Computed values

Crystal	Symmetry	Method	Remark	Magnetic moment [μB per formula unit]
LiCuO	I4/mmm, No. 139	GGA-PBEsol	-	0.00
FeZrI	P-3m1, No. 164	r2SCAN+rVV10	the magnetic order is undecided	1.01
Cu2CdAl3PS5	P-4, No. 81	r²SCAN	-	0.00
YMn3O6	C2/m, No. 12	r2SCAN+U+rVV10	-	0.00
La2FeAlO6	P4/mmm, No. 123	LAK	another spin order may be lower	2.35
VO2	I4/m, No. 87	r²SCAN	other calculations of this phase find no net moment	1.00
V3In	Pm-3n, No. 223	GGA-PBEsol	the magnetic order is undecided	0.42
MnFeSe4	C2/m	r2SCAN+rVV10	-	3.07
Ba3ScTi2O9	P-3m1, No. 164	r²SCAN	-	1.00
GdFe2Sb2	I4/mmm	GGA-PBE	another spin order may be lower	12.41
Heusler YPd2In	-	r²SCAN	-	0.00
MgGa2GeP4	I-42m, No. 121	HSE	-	0.00
ZnS2O7	C2/c, No. 15	r²SCAN	-	0.00
KBa2O	Cmme	r2SCAN+rVV10	the magnetic order is undecided	0.19
Sr2CuMnO5	P42/mmc, No. 131	r²SCAN	-	0.00
TiMo	Cmmm, No. 65	r²SCAN	-	0.00
Ca2BC2N2(CN)	R3m, No. 160	r²SCAN	-	0.00
HfV2	I41/amd, No. 141	r²SCAN	-	0.00
Ba3Sc4O9	R-3m, No. 166	r2SCAN0	-	0.00
CsMgSiTe3	P21/c, No. 14	r2SCAN+rVV10	-	0.00
Rb3TiF6	I4/mmm, No. 139	GGA-PBEsol	-	0.99
FeCo4Ni2	R3m, No. 160	LDA	another spin order may be lower	9.53
CsAcMnS4	P21/m, No. 11	r2SCAN+rVV10	-	0.00
SrCeNi2P2	P-3m1, No. 164	r²SCAN	-	0.52